r2SCAN predicts that HfZr2C2 [#12] has a cell volume of 154.4 Å³ and a number of atoms in the cell of 10.
GFN1-xTB (tight binding) predicts that TiSe2 [#137] (remark: doubtful: it relaxed to a cell whose proportions differ from the given one's by over 8%) has a unit cell volume (6 atoms) of 117.0 Å³ and a volume per atom of 19.50 Å³.
PET-OMAD-S (machine-learned potential) predicts that KAgC2N2 [#12] has a unit-cell volume (12 atoms) of 282.6 Å³.
r²SCAN+D3(BJ) predicts that La2CAt2 [P-3m1] has a cell volume V (Z = 1) of 164.5 Å³.
r2SCAN gives Ag4Au2In [C2/m] a cell volume (14 atoms) of 272.3 Å³.
r²SCAN+rVV10 gives RbScTe2 [#166] a volume of the unit cell (hexagonal axes, Z = 3) of 403.2 Å³.
PBE predicts that HgZnS2 [#160] has a unit cell volume (hexagonal axes) of 280.7 Å³ and a number of atoms in the cell of 12.
r2SCAN gives Ba2SeI2 [#166] a volume of the conventional unit cell (hexagonal axes) of 696.6 Å³ and a number of formula units Z of 3.
PBE predicts that alpha-Zr has a volume of the unit cell (2 atoms) of 46.55 Å³ and a volume per atom of 23.27 Å³.
r²SCAN+D3(BJ) predicts that NbReS2Te2 [Pmn21] has a volume of the conventional unit cell of 266.9 Å³ and a number of atoms in the cell of 12.
r²SCAN+rVV10 gives SrCdGeSe4 [Ama2] a unit cell volume of 773.6 Å³ and a number of formula units Z of 4.
r2SCAN predicts that ScCuAuGa [#216] has a unit-cell volume (Z = 4) of 258.2 Å³.
r2SCAN predicts that Ta2Nb4CN2 [#5] has a unit cell volume (Z = 2) of 244.0 Å³ and a volume per atom of 13.55 Å³.
r2SCAN predicts that RbCs5As2 [#156] has a volume of the conventional unit cell (8 atoms) of 386.1 Å³ and a volume per atom of 48.27 Å³.
PET-OMat-S (machine-learned potential) gives W2N [#141] a unit cell volume of 147.1 Å³ and a number of atoms in the cell of 12.
HSE06+D3 predicts that C3H3BrN2O3 [P21/m] has a cell volume (24 atoms) of 293.9 Å³.
r²SCAN+rVV10 gives Sc2GeTe4 [#10] a unit-cell volume (7 atoms) of 203.4 Å³.
r2SCAN predicts that In4AlAs2Sb3 [#160] has a unit cell volume (hexagonal axes) of 939.9 Å³, a number of formula units Z of 3 and a volume per atom of 31.33 Å³.
PBEsol gives NbMo5 [#65] a unit-cell volume (Z = 2) of 187.8 Å³.
PET-OMat-S (machine-learned potential) predicts that Pd2NiSn4 [R-3m] has a conventional cell volume (hexagonal axes, Z = 3) of 438.0 Å³.
r2SCAN gives BaSiO3 [#194] a volume of the unit cell of 129.0 Å³ and a number of formula units Z of 2.
SCAN gives AlB3P4 [#215] a volume of the unit cell of 110.2 Å³ and a number of atoms in the cell of 8.
r²SCAN+rVV10 gives SnP [#12] a unit-cell volume of 610.7 Å³ and a number of atoms in the cell of 24.
r2SCAN gives FeSi2 [P4/mmm] a unit cell volume (Z = 1) of 36.68 Å³.
PET-OMAD-S (machine-learned potential) gives Hf3Nb2C5 [#166] a cell volume V (hexagonal axes) of 350.6 Å³ and a number of atoms in the cell of 30.
r2SCAN gives Sr3PdGe3 [C2/m] a unit cell volume (Z = 4) of 746.2 Å³ and a volume per atom of 26.65 Å³.
vdW-DF3-opt2 gives B2 YAg a unit cell volume of 46.80 Å³ and a number of formula units Z of 1.
r2SCAN gives Ir4Zn3Sn [#139] a volume of the conventional unit cell of 229.6 Å³ and a number of formula units Z of 2.
PBEsol+D3(BJ) predicts that PbSnO2 [#99] has a unit cell volume of 69.88 Å³, a number of formula units Z of 1 and a volume per atom of 17.47 Å³.
r2SCAN gives NaPtVO5 [C2/c] a unit-cell volume (32 atoms) of 392.3 Å³.
Stillinger-Weber (force field) gives Zn3SeTe2 [Imm2] a volume of the conventional unit cell (12 atoms) of 317.4 Å³.
LAK predicts that YSbO3 [R3m] has a cell volume (hexagonal axes) of 271.2 Å³ and a number of atoms in the cell of 15.